Calculated properties

| Compound | Symmetry | System | Method | Remark | Result | measured |
|---|---|---|---|---|---|---|
| Mg3ZnO4 | R-3m | +0.8% uniaxial strain along [1-100] | r2SCAN | - | mean lattice thermal conductivity at 300 K 12.32 W/(m K); lattice thermal conductivity across the c axis at 300 K 15.24 W/(m K); lattice thermal conductivity along the c axis at 300 K 6.468 W/(m K); mean lattice thermal conductivity at 300 K with a single isotope of each element 12.88 W/(m K) | - |
| zinc-blende cadmium sulphide | - | biaxially strained by +2% in the (111) plane | PET-MAD-S 1.6 (machine-learned potential) | - | mean lattice thermal conductivity at 300 K 16.65 W/(m K); lattice thermal conductivity across the c axis at 300 K 16.86 W/(m K); lattice thermal conductivity along the c axis at 300 K 16.23 W/(m K); mean lattice thermal conductivity at 300 K with a single isotope of each element 17.48 W/(m K) | unstrained CdS (P63mc): thermal conductivity = 0.2 W/(cm K), or 20 W/(m K) (300 K); unstrained CdS (greenockite, P63mc): thermal conductivity = 14 W/(m K) (in the basal plane), thermal conductivity = 16 W/(m K) (along c) |
| cubic AsBa3Cl3 | Pm-3m | - | r2SCAN | doubtful: two programs disagree under PBEsol | mean lattice thermal conductivity at 300 K 2.130 W/(m K); mean lattice thermal conductivity at 300 K with a single isotope of each element 2.138 W/(m K) | - |
| zinc-blende cadmium selenide | F-43m | - | PET-OMAD-S+D3(BJ) (machine-learned potential) | - | mean lattice thermal conductivity at 300 K 7.110 W/(m K); mean lattice thermal conductivity at 300 K with a single isotope of each element 7.335 W/(m K) | CdSe (P63mc): thermal conductivity = 9 W/(m K) (300 K, approximate) |
| orthorhombic Al3InN4 | Amm2 | biaxially strained by -1.5% in the (001) plane | PET-OMAD-S (machine-learned potential) | - | mean lattice thermal conductivity at 300 K 77.47 W/(m K); mean lattice thermal conductivity at 300 K with a single isotope of each element 77.92 W/(m K) | - |
| MgMoN2 | P63/mmc | - | PET-OMat-S+D3(BJ) (machine-learned potential) | - | mean lattice thermal conductivity at 300 K 63.64 W/(m K); lattice thermal conductivity across the c axis at 300 K 79.86 W/(m K); lattice thermal conductivity along the c axis at 300 K 31.19 W/(m K); mean lattice thermal conductivity at 300 K with a single isotope of each element 79.88 W/(m K) | - |
| tetragonal SeTeZn2 | P-4m2 | - | r2SCAN | - | mean lattice thermal conductivity at 300 K 13.11 W/(m K); lattice thermal conductivity across the c axis at 300 K 13.28 W/(m K); lattice thermal conductivity along the c axis at 300 K 12.77 W/(m K); mean lattice thermal conductivity at 300 K with a single isotope of each element 13.68 W/(m K) | - |
| double perovskite Ba2O6SbSc | - | - | PET-OMAD-S (machine-learned potential) | - | mean lattice thermal conductivity at 300 K 6.801 W/(m K); mean lattice thermal conductivity at 300 K with a single isotope of each element 6.832 W/(m K) | - |
| trigonal magnesium orthosilicate (Mg2SiO4) | P-3m1 | biaxially strained by +1% in the (0001) plane | PET-OMat-S (machine-learned potential) | - | mean lattice thermal conductivity at 300 K 5.469 W/(m K); lattice thermal conductivity across the c axis at 300 K 3.512 W/(m K); lattice thermal conductivity along the c axis at 300 K 9.383 W/(m K); mean lattice thermal conductivity at 300 K with a single isotope of each element 5.550 W/(m K) | unstrained Mg2SiO4 (forsterite, Pnma): thermal conductivity = 3.3 W/(m K) (ceramic), thermal conductivity = 3 W/(m K) (ceramic, approximate typical value), thermal conductivity = 5.12 W/(m K) |
| zinc-blende magnesium telluride | - | - | r2SCAN | - | mean lattice thermal conductivity at 300 K 18.70 W/(m K); mean lattice thermal conductivity at 300 K with a single isotope of each element 19.80 W/(m K) | - |
| AgAlO2 | P63/mmc | - | PET-OMat-S (machine-learned potential) | - | mean lattice thermal conductivity at 300 K 35.30 W/(m K); lattice thermal conductivity across the c axis at 300 K 37.21 W/(m K); lattice thermal conductivity along the c axis at 300 K 31.49 W/(m K); mean lattice thermal conductivity at 300 K with a single isotope of each element 35.78 W/(m K) | - |
| trigonal Pb6SSe4Te | P3m1 | - | PBEsol | doubtful | mean lattice thermal conductivity at 300 K 1.298 W/(m K); lattice thermal conductivity along the c axis at 300 K 1.426 W/(m K); mean lattice thermal conductivity at 300 K with a single isotope of each element 1.300 W/(m K) | - |
| In3AlSb4 | P3m1 | - | PET-OMAD-S (machine-learned potential) | - | mean lattice thermal conductivity at 300 K 7.171 W/(m K); lattice thermal conductivity across the c axis at 300 K 7.766 W/(m K); lattice thermal conductivity along the c axis at 300 K 5.980 W/(m K); mean lattice thermal conductivity at 300 K with a single isotope of each element 7.209 W/(m K) | - |
| GaInO3 II | - | biaxially strained by +0.8% in the (11-20) plane | PET-OMat-S (machine-learned potential) | - | mean lattice thermal conductivity at 300 K 14.50 W/(m K); lattice thermal conductivity across the c axis at 300 K 16.49 W/(m K); lattice thermal conductivity along the c axis at 300 K 10.51 W/(m K); mean lattice thermal conductivity at 300 K with a single isotope of each element 14.56 W/(m K) | - |